PtI3Cl (P-1) by r²SCAN+rVV10 => cell volume V 319.4 Å³, number of formula units Z 2, volume per atom 31.94 Å³
NbVAl2 (I4/mmm) by PET-MAD-S 1.6 (machine-learned potential) => conventional cell volume (Z = 2) 123.1 Å³
TaNbO4 (P21/c) by GGA-PBE => conventional cell volume 131.6 Å³, number of formula units Z 2, volume per atom 10.97 Å³
B2 AgBr by vdW-DF-C09 => unit-cell volume (Z = 1) 42.16 Å³
Ir2Os3ReO12 (P2/m) by GGA-PBEsol => unit cell volume 190.6 Å³, number of atoms in the cell 18
TaNb2CN2 (Immm) by GGA-PBEsol => cell volume V (Z = 2) 130.0 Å³
Co2Ni3Si10 (Immm) by GFN1-xTB (tight binding) => volume of the unit cell (Z = 2) 429.8 Å³
MgY2SnN4 (I-42m) by GGA-PBEsol => unit cell volume (16 atoms) 255.8 Å³
GdVO4 (I41/a) by GGA-PBEsol => unit cell volume (Z = 4) 287.4 Å³
Zr3ZnP (Cmcm) by GGA-PBEsol => unit cell volume (Z = 4) 383.2 Å³
Pb2TeS (P-4m2) by GGA-PBE => cell volume 170.8 Å³, number of formula units Z 1
Nb3Ru5Ni4 (Pmmm) by PET-MAD-S 1.6 (machine-learned potential) => unit cell volume (Z = 1) 161.7 Å³
K2NaLuP2 (Ibam) by r²SCAN+rVV10 => cell volume 680.9 Å³, number of atoms in the cell 24
rhombohedral Bi (R-3m) by PET-MAD-S 1.6 (machine-learned potential) => unit cell volume (hexagonal axes) 220.8 Å³, number of atoms in the cell 6
Ti4GaSn (P-6m2) by r²SCAN => volume of the conventional unit cell 102.7 Å³, number of formula units Z 1, volume per atom 17.12 Å³
ordered Si0.5Ge0.5 (R3m) by GFN1-xTB (tight binding) => cell volume V (hexagonal axes, 42 atoms) 970.0 Å³, volume per atom 23.09 Å³